Computed values

CoMnS$_2$ (Pmc2$_1$); r2SCAN+rVV10; net magnetic moment 0.5 μB/atom
manganese tetrathiomolybdate (I$\bar{4}$); DFT-PBE; net magnetic moment 0.0 μB/atom
ordered LiMg$_{0.5}$Zn$_{0.5}$N (R3m); r2SCAN+rVV10; net magnetic moment 0.0 μB/atom
Al$_2$Ge$_2$K (I4/mmm); DFT-r2SCAN; net magnetic moment 0.0 μB/atom
palladium dichloride (C2/m); r2SCAN+rVV10; net magnetic moment 0.0 μB/atom
Ca$_3$GeO$_5$ (P4/nmm); DFT-r2SCAN; net magnetic moment 0.0 μB/atom
Cr$_5$O$_{10}$Rb$_3$ (Cm); r2SCAN+rVV10 (remark: the magnetic order is undecided); net magnetic moment 0.7 μB/atom
K$_2$SnZn (Cmcm); r2SCAN+rVV10; net magnetic moment 0.0 μB/atom
full-Heusler AlFe$_2$V; DFT-r2SCAN; net magnetic moment 0.0 μB/atom
Au$_2$CuLaSi (I4mm); DFT-r2SCAN; net magnetic moment 0.0 μB/atom
Ag$_3$F$_{13}$Li$_3$ (P$\bar{1}$); DFT-r2SCAN; net magnetic moment 0.1 μB/atom
ReCoP2 (P63/mmc); DFT-r2SCAN; net magnetic moment 0.0 μB/atom
BiWO4Cl (P4/nmm); HSE06+D3; net magnetic moment 0.0 μB/atom
tricalcium divanadate (C2/m); DFT-r2SCAN; net magnetic moment 0.0 μB/atom
Co$_2$O$_4$V (I4$_1$/amd); r2SCAN+U+rVV10; net magnetic moment 0.7 μB/atom; vs experimental value: Co2O4V (spinel, Fd-3m): saturation moment per atom = 0.03 μB (4.2 K)
Sr3MoO6 (R-3); DFT-r2SCAN; net magnetic moment 0.0 μB/atom
Na$_3$O$_{18}$P$_6$Y (P312); DFT-r2SCAN; net magnetic moment 0.0 μB/atom
C$_4$HfSi$_3$ (R3m); DFT-PBE; net magnetic moment 0.0 μB/atom
Mg$_2$O$_8$Ti$_3$ (C2/m); DFT-r2SCAN; net magnetic moment 0.0 μB/atom
BePt$_2$ (Fm$\bar{3}$m); DFT-PBE; net magnetic moment 0.0 μB/atom
Mn$_2$NaP$_2$ (I4/mmm); DFT-r2SCAN; net magnetic moment 0.0 μB/atom
Cu3CrF6 (I4/mmm); DFT-r2SCAN; net magnetic moment 0.0 μB/atom
Si8P5S2 (C2/m); DFT-r2SCAN; net magnetic moment 0.0 μB/atom
Cr₂O₆TcZn (R3, no. 146); r2SCAN+U; net magnetic moment 0.3 μB/atom
F$_6$K$_4$Pb (R$\bar{3}$c); DFT-r2SCAN; net magnetic moment 0.0 μB/atom
Mn$_5$O$_{24}$S$_6$ (P$\bar{1}$); DFT-r2SCAN; net magnetic moment 0.0 μB/atom
F$_5$KO$_2$Si$_2$ (C2); DFT-PBE; net magnetic moment 0.0 μB/atom
H$_4$Lu$_2$O$_5$ (P2$_1$); r2SCAN+D4; net magnetic moment 0.0 μB/atom
Bi$_2$O$_4$Pb (P$\bar{1}$); r2SCAN+rVV10; net magnetic moment 0.0 μB/atom
O$_6$PdPt$_2$Zn (Cmmm); DFT-r2SCAN; net magnetic moment 0.0 μB/atom
SbC$_2$H$_5$Cl$_2$ (P$\bar{1}$); r2SCAN+rVV10; net magnetic moment 0.0 μB/atom
As$_3$Mn$_4$Rb (P4/mmm); DFT-PBE; net magnetic moment 0.0 μB/atom